Computed values

Formula; Theory; N(E) within ~0.2 eV of E_F [states/eV per atom]; Average Fermi velocity [10⁵ m/s]
D022 MoNi₃; SCAN+rVV10; 0.687; 3.324